Calculated properties

- In1 La2 Ni2 (space group P4/mbm, tetragonal): r2SCAN meta-GGA minimum Ni–Ni interatomic distance 2.51 Å, nearest-neighbour bond length d(La–Ni) 2.95 Å, nearest-neighbour bond length d(Ni–In) 3.05 Å
- a-Ti₀.₈₅Bi₀.₁W₀.₀₅O₂: r²SCAN+rVV10 (remark: a learned potential made the glass) average BEC of Bi 4.83 e, average BEC of O -2.70 e, average BEC of Ti 5.35 e, average BEC of W 7.11 e
- Au1 Bi8 Hf4 Rh9 Sn2 Zr6 (space group P4̄, tetragonal): r2SCAN meta-GGA computed bandgap 1.02 eV
- Ba1 Bi1 Sc1 (space group I4/mmm, tetragonal): r²SCAN+rVV10 bulk modulus B 38 GPa
- Ir3 Ni3 Ti2 (space group Pmmm, orthorhombic): r2SCAN meta-GGA interband imaginary permittivity ε″ at 0.5 eV 78, interband imaginary permittivity ε″ at 0.75 eV 49, interband imaginary permittivity ε″ at 1 eV 36, interband imaginary permittivity ε″ at 1.25 eV 33, interband imaginary permittivity ε″ at 1.5 eV 37, interband imaginary permittivity ε″ at 2 eV 46
- Sr2MnAs2 (space group Cmc21): r²SCAN+rVV10 shifted to the HSE06 gap long-wavelength index of refraction 2.86, electronic dielectric constant 8.15, n(589 nm) 3.61, long-wavelength Δn 0.050, birefringence value (Δn) at λ = 589 nm 0.160, threshold energy for direct absorption of 1 per micrometer 1.99 eV
- Y4SnSbS2 (space group P2/m): r²SCAN+SOC mean atomic volume 25.6 A^3/atom
- SbI₃(0001) on GeSb₂Te₄(0001): r²SCAN+rVV10 work of separation (WoS) 0.26 J m-2, minimum interfacial distance 4.08 Å, interface dipole potential step ΔV -0.04 eV
- SrCu6Sb2 (space group P4/mmm): r2SCAN meta-GGA N_4d(E_F) of Sr in states/(eV·Sr atom) 0.26, N_3d(E_F) of Cu in states/(eV·Cu atom) 0.11, N_5s(E_F) of Sb in states/(eV·Sb atom) 0.025, N_5p(E_F) of Sb in states/(eV·Sb atom) 0.52
- C2 Li1 O2 (space group C2/m, monoclinic): r2SCAN meta-GGA occupation n_2p per C atom 2.2, centroid of the occupied C 2p PDOS (E_VBM = 0) -6.40 eV, occupation n_2p per O atom 4.8, centroid of the occupied O 2p PDOS (E_VBM = 0) -4.62 eV
- Ag2 Cr1 O2 (space group P3̄m1, trigonal): r²SCAN+U computed bandgap 0.00 eV
- P3 Si1 Sn1 (space group Pnma, orthorhombic): r2SCAN meta-GGA shear elastic modulus 38.3 GPa, elastic modulus (E) 95.5 GPa, Poisson's ratio ν 0.25, theoretical density 3.74 g/cm³, K 60.9 GPa, elastic anisotropy index Aᵁ 0.64